DFT results

Within DFT-r2SCAN, Zr2CS MAX phase [P63/mmc] is found to have a principal EFG component V_zz at the S site of 2.54 ×10²¹ V/m², an asymmetry parameter η of the S EFG tensor of 0.00, a modulus of the sulfur nuclear quadrupole coupling e²Qq/h of 4.26 MHz and a frequency of the uppermost S NQR line of 2.13 MHz.

C4H6BCrF5N2 [C2/c] was studied in r²SCAN+rVV10, where its principal EFG component V_zz at the Cr site equals 2.94 ×10²¹ V/m², its asymmetry parameter η of the Cr EFG tensor equals 0.66, its modulus of the chromium nuclear quadrupole coupling e²Qq/h equals 10.7 MHz, its frequency of the uppermost Cr NQR line equals 5.72 MHz, its principal EFG component V_zz at the B site equals -0.29 ×10²¹ V/m² and its asymmetry parameter η of the B EFG tensor equals 0.90.

Li4Y3SbS8 [R-3m] was studied in DFT-r2SCAN, where its principal EFG component V_zz at the Y site equals 1.08 ×10²¹ V/m², its asymmetry parameter η of the Y EFG tensor equals 0.39, its principal EFG component V_zz at the Sb site equals -1.13 ×10²¹ V/m², its asymmetry parameter η of the Sb EFG tensor equals 0.00, its modulus of the antimony nuclear quadrupole coupling e²Qq/h equals 14.8 MHz and its frequency of the uppermost Sb NQR line equals 4.44 MHz.

cesium trichlorochromate(II) [C2/c] was studied in r²SCAN+U+rVV10, where its principal EFG component V_zz at the Cs site equals 4.51 ×10²¹ V/m², its asymmetry parameter η of the Cs EFG tensor equals 0.01, its modulus of the cesium nuclear quadrupole coupling e²Qq/h equals 0.374 MHz, its frequency of the uppermost Cs NQR line equals 0.080 MHz, its principal EFG component V_zz at the Cr site equals -6.88 ×10²¹ V/m² and its asymmetry parameter η of the Cr EFG tensor equals 0.37.

Fe2AlGe [P4/mmm] was studied in DFT-r2SCAN, where its principal EFG component V_zz at the Ge site equals 2.23 ×10²¹ V/m², its asymmetry parameter η of the Ge EFG tensor equals 0.00, its modulus of the germanium nuclear quadrupole coupling e²Qq/h equals 10.6 MHz and its frequency of the uppermost Ge NQR line equals 1.76 MHz.

AgBiS2 [I41/amd] was studied in DFT-r2SCAN, where its principal EFG component V_zz at the S site equals 5.59 ×10²¹ V/m², its asymmetry parameter η of the S EFG tensor equals 0.66, its modulus of the sulfur nuclear quadrupole coupling e²Qq/h equals 9.39 MHz and its frequency of the uppermost S NQR line equals 5.02 MHz.

ZrRhGa [P-62m] was studied in DFT-r2SCAN, where its principal EFG component V_zz at the Zr site equals 2.30 ×10²¹ V/m², its asymmetry parameter η of the Zr EFG tensor equals 0.70, its modulus of the zirconium nuclear quadrupole coupling e²Qq/h equals 9.77 MHz, its frequency of the uppermost Zr NQR line equals 2.71 MHz, its principal EFG component V_zz at the Ga site equals 3.71 ×10²¹ V/m² and its asymmetry parameter η of the Ga EFG tensor equals 0.21.

TlMg2In2Cl7 [C2/m] was studied in r²SCAN+rVV10, where its principal EFG component V_zz at the In site equals -2.73 ×10²¹ V/m², its asymmetry parameter η of the In EFG tensor equals 0.87, its modulus of the indium nuclear quadrupole coupling e²Qq/h equals 50.9 MHz and its frequency of the uppermost In NQR line equals 7.95 MHz.

CoSeO4·H2O [C2/c] was studied in r²SCAN+U, where its principal EFG component V_zz at the Co site equals -9.40 ×10²¹ V/m², its asymmetry parameter η of the Co EFG tensor equals 0.71, its modulus of the cobalt nuclear quadrupole coupling e²Qq/h equals 95.5 MHz, its frequency of the uppermost Co NQR line equals 19.4 MHz, its principal EFG component V_zz at the H site equals 3.17 ×10²¹ V/m² and its asymmetry parameter η of the H EFG tensor equals 0.08.

Na3Fe(BO3)(PO4) [P2_1/m] was studied in r²SCAN+U, where its principal EFG component V_zz at the P site equals 0.45 ×10²¹ V/m² and its asymmetry parameter η of the P EFG tensor equals 0.99.

Within DFT-r2SCAN, Cu5Al [C2/m] is found to have a principal EFG component V_zz at the Al site of 0.26 ×10²¹ V/m², an asymmetry parameter η of the Al EFG tensor of 0.84, a modulus of the aluminum nuclear quadrupole coupling e²Qq/h of 0.911 MHz and a frequency of the uppermost Al NQR line of 0.247 MHz.

ZrSnSe3 [C2/m] was studied in r²SCAN+rVV10, where its principal EFG component V_zz at the Zr site equals 3.11 ×10²¹ V/m², its asymmetry parameter η of the Zr EFG tensor equals 0.16, its modulus of the zirconium nuclear quadrupole coupling e²Qq/h equals 13.3 MHz, its frequency of the uppermost Zr NQR line equals 3.95 MHz, its principal EFG component V_zz at the Sn site equals -13.2 ×10²¹ V/m² and its asymmetry parameter η of the Sn EFG tensor equals 0.36.